phonons alone in PBEsol, at 300 K predicts that tetragonal Al2OsTc [P4/nmm] has a 300 K mean free path of conduction electrons of 7.2 nm. phonons alone in PBEsol, at 300 K gives rhombohedral C3MoTiW [R3m] a 300 K mean free path of conduction electrons of 17.6 nm. phonons alone in PBEsol, at 300 K predicts that trigonal CaN3Ti2 [P-3m1] has a 300 K mean free path of conduction electrons of 3.2 nm. phonons alone in PBEsol, at 300 K gives tetragonal Au2PdZn [P4/mmm] a 300 K mean free path of conduction electrons of 28.3 nm.